DFT results

We ran r²SCAN on Ca2ErH3 (P3m1) and found that its volume is 18.8 Å³/atom. We ran GGA-PBEsol on TiTaC (P3m1) and found that its density of states within about 0.2 eV of the Fermi level is 0.967 states/eV per atom, its mean Fermi velocity is 2.702 10⁵ m/s, its Drude plasma energy (mean over directions) is 4.368 eV, its Drude plasma energy (in the basal plane) is 4.344 eV, its Drude plasma energy (along c) is 4.415 eV and its resistivity times mean free path, ρλ (mean over directions) is 7.991 10⁻¹⁶ Ω m². When In2AlAs2Sb (I-4m2) is calculated with PET-MAD-S 1.6 (machine-learned potential), the shear modulus (Hill average) is 27.58 GPa, the Young's modulus (Hill average) is 71.14 GPa, the elastic constant C11 is 97.66 GPa, the elastic constant C12 is 28.34 GPa, the elastic constant C13 is 43.71 GPa and the elastic constant C33 is 80.79 GPa. When YB3O6 (Cc) is calculated with r²SCAN, the net moment is 0.00 μB/atom. We ran r²SCAN on TlYI4 (P2/c) and found that its computed least direct gap is 3.07 eV. When MgRh2B2 (C2/c) is calculated with r²SCAN, the net moment is 0.00 μB/atom. We ran PBEsol+DMFT at 600 K on KMnO2 (Pmc2_1) (double counting: following, kelvin: 600) and found that its magnetic ions' share of the states at the poorer edge of the gap by DMFT, taken as 0 if there is no gap or a wide band sets it is 63 %. We ran r2SCAN+rVV10 on Na2IBr (R-3m) and found that its volume is 29.1 Å³/atom. When KB2PO6 (Cc) is calculated with r²SCAN, the energy of formation is -2.47 eV/atom. When NaMnSb (P4/nmm) (transition: Néel) is calculated with PBE force theorem, Monte Carlo, the Néel temperature by the force theorem is 187 K. In the lab, NaMnSb (P4/nmm) shows a Néel temperature of 380 K (PbFCl type). When the (001) surface of rutile SnO2 (P42/mnm) (8.1 Å film) is calculated with GGA-PBE, the mean distance to the nearest neighbour is 2.030 Å, the distance between the film's outermost nuclei is 6.736 Å and the shortest distance between two atoms is 1.988 Å. When Ge5C3 (P-43m) is calculated with PET-OMAD-S (machine-learned potential), the energy of formation is 0.56 eV/atom. When Hg2TaOF5 (P1) is calculated with r2SCAN+rVV10, the density is 7.73 g/cm³ and the energy above competing phases is -20 meV/atom. We ran r2SCAN+rVV10 on CaPt5 (P6/mmm) and found that its density is 15.68 g/cm³, its energy above competing phases is -14 meV/atom, its cohesive energy is 6.02 eV/atom and its states at Fermi level is 0.51 per eV per atom. We ran r²SCAN on K2EuSnI6 (C2) and found that its net moment is 0.70 μB/atom. We ran r2SCAN+rVV10, averaged at 300 K on Sr3SnS4 (R3m) and found that its mean hole mass is 0.22 mₑ. When LaZn4 (I4/mmm) is calculated with GGA-PBE, the bulk modulus is 67 GPa. When Fe2PtNi (Cmmm) ((010) in-plane biaxial strain of +3%) is calculated with EAM (force field), the energy relative to the unstrained cell is 3.634 meV/atom and the mean in-plane stress, positive in tension is 0.402 GPa. When YReIr (Imma) (spin polarisation off) is calculated with r²SCAN, the volume is 18.2 Å³/atom. When Mg2Ni3Ga (P6_3/mmc) is calculated with r²SCAN, the density is 6.04 g/cm³, the cohesive energy is 3.69 eV/atom and the states at Fermi level is 0.45 per eV per atom. We ran HSE on Ge4Ir6As4S9 (Cmc2_1) and found that its computed least direct gap is 2.09 eV. When enargite Cu3AsS4 is calculated with GGA-PBE, the density is 4.38 g/cm³, the energy above competing phases is -11 meV/atom, the cohesive energy is 3.43 eV/atom and the states at Fermi level is 0.07 per eV per atom. As measured, Cu3AsS4 (Pmn21) has a density of 4.45 g/cm³ (enargite, natural mineral). When ZrCu (Pm-3m) is calculated with r²SCAN, the density is 7.40 g/cm³, the energy above competing phases is 44 meV/atom, the cohesive energy is 4.90 eV/atom and the states at Fermi level is 0.51 per eV per atom. Experimentally, ZrCu (amorphous) has a density of 7.404 g/cm³. When CdGe(PO4)2 (C2/m) is calculated with r²SCAN, the volume is 11.4 Å³/atom.